Calculated properties

Cs2TlF6 (Fm-3m) was studied in r²SCAN, where its ΔEf equals -2.23 eV/atom.
tetragonal Ti4NiIr3 (I4/mmm) was studied in r²SCAN, where its titanium electric field gradient (Vzz) equals -0.70 ×10²¹ V/m², its EFG asymmetry parameter η at the Ti site equals 0.51, its Ti quadrupolar coupling magnitude equals 4.18 MHz, its maximum titanium nuclear quadrupole resonance (NQR) frequency equals 0.872 MHz, its nickel electric field gradient (Vzz) equals -1.55 ×10²¹ V/m² and its EFG asymmetry parameter η at the Ni site equals 0.00.
Within r²SCAN+U, trigonal SrHgNiF6 (P-31c) is found to have a CBM effective mass of 0.72 mₑ.
Within r²SCAN, orthorhombic La6Pt2Sn (Immm) is found to have a D(EF) with spin-orbit interaction of 0.95 per eV per atom.
cubic Cs3BiSe3 (P2_13) (300 K) was studied in r²SCAN+rVV10, where its median mean free path of heat carriers equals 9.6 nm, its κ-weighted median phonon speed equals 0.95 km s⁻¹ and its median heat-carrier lifetime equals 7.2 ps.
Within r²SCAN, ZnMnInS4 (Imma) is found to have a phonon cut-off frequency ν_max of 361 cm⁻¹, a centroid of the phonon DOS of 197 cm⁻¹, a θD (from mean phonon frequency) of 378 K, a maximum phonon gap width Δω_max of 0 cm⁻¹, a zero-point energy of 36.6 meV atom⁻¹ and a specific isochoric heat capacity cv at T = 298 K of 0.441 kJ/(kg K).
Within r²SCAN, W2Fe3Co (P63/mmc) (remark: metallic, and in good metals electrons carry most of the heat) is found to have a B/G of 2.09, a longitudinal sound velocity of 5.44 km s⁻¹, a transverse speed of sound of 2.94 km s⁻¹, a mean sound velocity vm of 3.28 km s⁻¹, a θD of 419 K and a glass limit of κ_lat of 1.2 W/(m K).
Within a dielectric-dependent hybrid + spin-orbit coupling, KTaO3/KTa0.75Sb0.25O3 on KTaO3(001) is found to have a valence-band edge of KTaO3 above that of KTa0.75Sb0.25O3 of 0.129 eV, a computed energy gap of KTaO3 of 3.775 eV and a computed energy gap of KTa0.75Sb0.25O3 of 4.103 eV.
orthorhombic K2MgI4 (Cmmm) was studied in r²SCAN0, where its computed energy band gap equals 5.29 eV.
orthorhombic La3Ag2Ga3 (Cmcm) was studied in r²SCAN, where its unscreened intraband plasma energy equals 2.51 eV, its smallest principal Drude plasma energy ħω_p equals 2.04 eV, its lowest volume plasmon energy Ep equals 12.30 eV, its plasmonic quality factor −ε1/ε2 at 633 nm equals 0.07, its solar absorptance at zero transmittance equals 44 % and its T_lum (film thickness 10 nm) equals 27 %.
Within r²SCAN+rVV10, (Ta2O5)0.85(La2O3)0.15 glass (remark: a learned potential made the glass) is found to have a specific heat capacity in the harmonic approximation at 100 K of 0.134 kJ/(kg K), a specific heat capacity in the harmonic approximation at 150 K of 0.191 kJ/(kg K), a specific heat capacity in the harmonic approximation at 200 K of 0.236 kJ/(kg K), a specific heat capacity in the harmonic approximation at 250 K of 0.269 kJ/(kg K), a specific heat capacity in the harmonic approximation at 300 K of 0.295 kJ/(kg K) and a specific heat capacity in the harmonic approximation at 400 K of 0.328 kJ/(kg K).
Within LAK, NbMo3CN3 (P3m1) (+2.4% biaxial strain in the (0001) plane) is found to have a computed energy band gap of 0.00 eV.
Within r²SCAN, calcite CaCO3 (R-3c) is found to have an energy separation ΔE to the next valence band of 0.04 eV.
monoclinic SrGa2O4 (P2_1) was studied in r²SCAN (remark: signs depend on the cell's orientation), where its electro-optic tensor element r32 equals -1.29 pm/V, its electro-optic tensor element r22 equals -0.82 pm/V, its electro-optic tensor element r12 equals -0.80 pm/V, its electro-optic tensor element r52 equals 0.78 pm/V, its electro-optic tensor element r43 equals -0.69 pm/V and its electro-optic tensor element r61 equals 0.42 pm/V.
Within r²SCAN+rVV10, monoclinic TaS4 (C2/c) is found to have an incompressibility of 24 GPa.
Within r²SCAN+rVV10, orthorhombic Sr3AlSb3 (Cmce) is found to have a magnetic moment per atom of 0.00 μB per atom.